DFT results

r2SCAN meta-GGA gives BaYb6Si7O24 (P2_1/m) a field gradient Vzz (Ba) of 7.97 ×10²¹ V/m², a field gradient's asymmetry (Ba) of 0.07, a quadrupole coupling size (Ba) of 45.5 MHz and a highest NQR line (Ba) of 22.8 MHz.
r2SCAN+U predicts that Na2NiOsO6 (P2_1/c) has a field gradient Vzz (Na) of -0.59 ×10²¹ V/m², a field gradient's asymmetry (Na) of 0.63, a quadrupole coupling size (Na) of 1.49 MHz, a highest NQR line (Na) of 0.791 MHz, a field gradient Vzz (Ni) of 0.33 ×10²¹ V/m² and a field gradient's asymmetry (Ni) of 0.63.
r2SCAN meta-GGA predicts that a (10-12) slab of CaAuAs (P6_3/mmc) (terminated by AuAs over 2 Ca) has a tensile surface stress averaged over directions of 0.4 N/m.
DFT (PBEsol) predicts that Ba2SnMnO6 (Fm-3m) (remark: not the ground state) has a magnetic moment of 0.3 μB/atom.
r2SCAN shifted to the HSE06 gap with spin–orbit coupling predicts that Na3Ba3Bi2As (P-62m) has a refractive index at long wavelengths of 3.11, an electronic permittivity of 9.66, a refractive index at 589 nm of 3.63, a birefringence at long wavelengths of 0.055, a birefringence at 589 nm of 0.304 and an onset of direct absorption at 1 per μm of 0.96 eV.
r2SCAN with spin–orbit coupling gives n-type carriers in IrAl3 (P6_3/mmc) (remark: The undoped crystal's own electrons and holes change the coefficient by 10 μV/K or more up to 10²¹ per cm³ at 300 K, up to 10²¹ at 600 K and up to 10²¹ at 900 K, and the second set's often at heavier doping and lower temperature too. Those values hang on the overlap, and on giving electrons and holes the same relaxation time. HSE06 gives these bands no gap) a Seebeck coefficient at 300 K (doping 1e+18 per cm³) of -4 μV/K, a Seebeck coefficient at 300 K (doping 1e+19 per cm³) of -4 μV/K, a Seebeck coefficient at 300 K (doping 1e+20 per cm³) of -4 μV/K and a Seebeck coefficient at 300 K (doping 1e+21 per cm³) of -3 μV/K.
r2SCAN+rVV10 gives InGeSe3 (P-31m) (at a temperature of 600 K) a median free path (heat carriers) of 24 nm, a median speed (heat carriers) of 2.3 km/s and a median lifetime (heat carriers) of 8.6 ps.
r2SCAN meta-GGA gives NaY3SiS7 (P6_3) a bulk over shear modulus of 1.96, a longitudinal sound speed of 5.58 km/s, a transverse sound speed of 3.08 km/s, a mean sound speed of 3.43 km/s, a Debye temperature of 373 K and a minimum lattice thermal conductivity of 0.87 W/(m K).
r2SCAN meta-GGA gives VPd2 (Immm) a mean field temperature of 623 K, a Curie Weiss temperature of -762 K, a magnon bandwidth of 250 meV and a fastest magnon speed of 110 km/s.
r2SCAN meta-GGA gives Ti3Ir (Fm-3m) a unscreened plasma energy of free electrons of 2.80 eV, a lowest plasmon of 13.43 eV, a sunlight absorbed by an opaque piece of 42 %, a daylight through a 10 nm film of 18 % and a mean interband ε2 from 800 to 2500 nm of 43.
r2SCAN+U+rVV10 predicts that CuN4O10 (P21/m) has a calculated least direct gap of 2.15 eV.
r2SCAN meta-GGA gives MgCrPuO6 (P21/c) an electron density of states mass of 7.7 m_e, an effective density of conduction states at 300 K of 5.4e+20 per cm³, a distance to the next conduction band of its spin of 0.00 eV, a hole mass of 22 m_e, a hole density of states mass of 13 m_e and an effective density of valence states at 300 K of 1.2e+21 per cm³.
r2SCAN meta-GGA gives Sc2W2Si2C (C2/m) a resistivity times mean free path along worst axis of 43.0 ×10⁻¹⁶ Ω m².
r2SCAN+rVV10 gives Sc4C2F3 (P-3m1) a mean Bader basin volume (Sc) of 9.9 Å³, a mean Bader basin volume (C) of 16.6 Å³ and a mean Bader basin volume (F) of 14.4 Å³.
HSE06 with spin–orbit coupling predicts that n-type carriers in Ca4Ta2O9 (P-3c1) (remark: The electrons are so heavy that they may hop rather than move in bands, which the calculation assumes) has a Seebeck coefficient at 600 K (doping 1e+18 per cm³) of -811 μV/K, a Seebeck coefficient at 600 K (doping 1e+19 per cm³) of -613 μV/K, a Seebeck coefficient at 600 K (doping 1e+20 per cm³) of -415 μV/K and a Seebeck coefficient at 600 K (doping 1e+21 per cm³) of -222 μV/K.
r2SCAN shifted to the HSE06 gap predicts that Ba2InF7 (P2_1/c) has an onset of direct absorption at 1 per μm of 7.62 eV, a calculated onset above band gap of 0.12 eV, an onset of direct absorption at 10 per μm of 8.28 eV, a direct absorption at 589 nm of 0.00 per μm and an efficiency of an ideal solar cell 0.5 μm thick by direct absorption of 0.0 %.
r2SCAN meta-GGA predicts that TiMn2As4 (C2/m) has a plasma frequency of 2.80 eV, a rms Fermi velocity of 3.63 ×10⁵ m/s, a resistivity times mean free path of 25.0 ×10⁻¹⁶ Ω m², a lowest plasma frequency of 1.35 eV, a highest plasma frequency of 3.36 eV and a resistivity times mean free path along best axis of 17.2 ×10⁻¹⁶ Ω m².
r2SCAN meta-GGA predicts that LaMg2Sn (P4/mmm) has a bulk modulus of 48 GPa.
r2SCAN meta-GGA gives MnPd5Ag2 (I4/mmm) an interband ε2 (0.5 eV) of 41, an interband ε2 (0.75 eV) of 36, an interband ε2 (1 eV) of 36, an interband ε2 (1.25 eV) of 29, an interband ε2 (1.5 eV) of 25 and an interband ε2 (2 eV) of 19.
OFR2 gives TiGaB (P-6m2) ((0001)-plane biaxial strain: +1%) a density of states within about 0.2 eV of the Fermi level of 0.167 states/eV per atom, a mean Fermi velocity of 3.158 10⁵ m/s, an energy relative to the unstrained cell of 2.937 meV/atom and a mean in-plane stress, positive in tension of 4.244 GPa.
r2SCAN meta-GGA predicts that ThCo2P2 (P4/nmm) has a bulk modulus of 181 GPa.
r2SCAN meta-GGA gives Y3LuSc4In2N10 (C2) a formation energy of -1.6 eV/atom.
r2SCAN+U+rVV10 predicts that CrOCl (Pmmn) has a mean on site force constant (Cr) of 325 N/m, a mean on site force constant (O) of 247 N/m and a mean on site force constant (Cl) of 113 N/m.
r2SCAN with spin–orbit coupling predicts that Cr2MoO8 (Cmm2) has an orbital moments (spins along a, Cr) of -0.011 μB and an orbital moments (spins along b, Cr) of -0.010 μB.
r2SCAN meta-GGA predicts that LaCeMn2Sb2O2 (P4mm) has a magnetic moment of 0.1 μB/atom.
rVV10 predicts that In2Ga2SSe3 (Pm) has a volume of 27 Å³/atom.
r2SCAN meta-GGA predicts that Mg6Ga5Ge (Cmmm) has an interband ε2 (3 eV) of 17 and an interband ε2 (5 eV) of 2.5.
r2SCAN+rVV10 shifted to the HSE06 gap gives 3R-MoSeS a calculated onset above band gap of 0.66 eV, an onset of direct absorption at 10 per μm of 2.04 eV, a direct absorption at 589 nm of 14 per μm and an efficiency of an ideal solar cell 0.5 μm thick by direct absorption of 13.5 %.
r2SCAN+SOC gives NbV2Si (Ama2) ((100)-plane biaxial strain: +1%) a density of states within about 0.2 eV of the Fermi level of 1.368 states/eV per atom, an energy relative to the unstrained cell of 3.902 meV/atom and a mean in-plane stress, positive in tension of 3.297 GPa.
r2SCAN+U predicts that ZnMnTeO6 (P-31c) has a quadrupole coupling size (O) of 7.15 MHz and a highest NQR line (O) of 2.05 MHz.
r2SCAN meta-GGA predicts that ScInSeS (R3m) has an energy above hull of 78 meV/atom, a cohesive energy of 4.39 eV/atom and a density of 4.60 g/cm³.
r2SCAN meta-GGA gives Mg2IrAu (I4/mmm) a volume of 16 Å³/atom.